BPH$_3$F$_5$ (P1, no. 1) by r²SCAN+D4 → unit-cell volume 217.0 Å³, number of atoms in the cell 20
Li$_3$PS$_2$Se$_2$ (Fmm2, no. 42) by LDA (remark: doubtful: it relaxed to a cell whose proportions differ from the given one's by over 8%) → unit cell volume (32 atoms) 574.5 Å³, volume per atom 17.95 Å³
TiRhAgSn (F$\bar{4}$3m, no. 216) by HSE06 → unit cell volume 266.0 Å³, number of atoms in the cell 16
EuSiF (R$\bar{3}$m, no. 166) by r²SCAN → cell volume (hexagonal axes) 342.2 Å³, number of atoms in the cell 18, volume per atom 19.01 Å³
1T-platinum disulphide by r²SCAN+D4 → unit cell volume (3 atoms) 56.79 Å³
SrTe$_2$F$_{10}$ (C2/c, no. 15) by r²SCAN+rVV10 → unit cell volume (Z = 4) 716.6 Å³, volume per atom 13.78 Å³
AgIn3P2Se2 (P-4m2) by OFR2 → cell volume V (8 atoms) 211.4 Å³
yttrium tribromide (R$\bar{3}$, no. 148) by rVV10 → volume of the unit cell (hexagonal axes) 820.8 Å³, number of atoms in the cell 24
cubic TmNi4In (F-43m) by r²SCAN → unit cell volume 333.4 Å³, number of atoms in the cell 24
Mn$_3$As (Cmcm, no. 63) by r²SCAN → unit-cell volume (16 atoms) 226.4 Å³
gray arsenic (R$\bar{3}$m, no. 166) by rev-vdW-DF2 → cell volume V (hexagonal axes) 133.3 Å³, number of atoms in the cell 6
Ba3LaSi4 (Pmm2) by r²SCAN → cell volume 240.7 Å³, number of atoms in the cell 8
ZnPdCuSn (I$\bar{4}$m2, no. 119) by PBEsol → cell volume V (Z = 2) 121.2 Å³, volume per atom 15.15 Å³
PtCdAg$_2$ (P4mm, no. 99) by PBEsol → unit cell volume (Z = 1) 66.86 Å³, volume per atom 16.71 Å³
Sc$_2$CoPb (P4/mmm, no. 123) by PBEsol → unit cell volume 77.21 Å³, number of atoms in the cell 4
ordered RbGa$_{0.5}$Al$_{0.5}$F$_3$ (Fm$\bar{3}$m, no. 225) by r²SCAN → conventional cell volume 642.0 Å³, number of atoms in the cell 40
InSb2Se4Br (C2/m) by r²SCAN0 → unit-cell volume 914.9 Å³, number of formula units Z 4
TaNb$_2$Mo$_3$Al$_2$ (C2, no. 5) by r²SCAN+D3(BJ)-ATM → volume of the conventional unit cell (Z = 2) 257.2 Å³, volume per atom 16.08 Å³
CaAgTe2 (P4/mmm) by r²SCAN → cell volume V (4 atoms) 116.2 Å³, volume per atom 29.06 Å³
HfSnC$_2$ (P$\bar{4}$m2, no. 115) by r²SCAN → unit cell volume (Z = 1) 64.34 Å³, volume per atom 16.09 Å³
Cs3RbNa2P2 (P3m1) by PBEsol → unit-cell volume (8 atoms) 290.4 Å³
RbLuV2O7 (R3) by r²SCAN → volume of the unit cell (hexagonal axes, 33 atoms) 593.3 Å³
SrPtP$_2$ (Cmcm, no. 63) by r²SCAN → unit-cell volume 333.0 Å³, number of atoms in the cell 16
monoclinic Cs4InCuAs2 (C2/m) by PBEsol → volume of the conventional unit cell 553.7 Å³, number of atoms in the cell 16
MgYTl (P$\bar{6}$2m, no. 189) by r²SCAN → unit cell volume 227.4 Å³, number of atoms in the cell 9
Sn$_3$Se$_4$ (R$\bar{3}$m, no. 166) by r²SCAN+rVV10 → volume of the conventional unit cell (hexagonal axes) 555.2 Å³, number of atoms in the cell 21
TiW3 (Ama2) by EAM (force field) → cell volume V 273.3 Å³, number of atoms in the cell 16, volume per atom 17.08 Å³
HgZn$_2$Te$_3$ (I$\bar{4}$m2, no. 119) by PET-OMat-S (machine-learned potential) → unit cell volume 382.1 Å³, number of formula units Z 2
magnesium tetraboride (Pnma, no. 62) by r²SCAN0 → cell volume V (20 atoms) 175.8 Å³, volume per atom 8.790 Å³
B3 magnesium monosulfide by r²SCAN → cell volume V 181.8 Å³, number of atoms in the cell 8
Sr$_2$Fe$_3$O$_6$Cl (Fmm2, no. 42) by r²SCAN → unit cell volume (96 atoms) 1767 Å³
ordered RuNiGe$_{0.5}$Si$_{1.5}$ (Pm, no. 6) by PBEsol → volume of the unit cell (8 atoms) 103.6 Å³